Q: What does G₀W₀@r2SCAN give for Cs2Pd3PtSe6 (space group R-3m) (start: r²SCAN, carriers: electrons)?
A: The me* (G0W0, lightest direction) is 0.56 mₑ, the largest principal electron effective mass (G₀W₀) is 1.84 mₑ, the assured electron density-of-states effective mass (G0W0) is 2.21 mₑ, the G0W0 Fermi surface complexity factor for electrons is 5.3 and the assured n-type complexity factor calculated with G0W0 is 5.3.